monoclinic LiFeGa4O8 (P2/m, #10) by r2SCAN+U → density 5.45 g/cm³